Calculated properties

With r²SCAN+U, we obtain for Ba2MoO6Y (Immm) a magnetic moment of 0.00 μB/formula unit.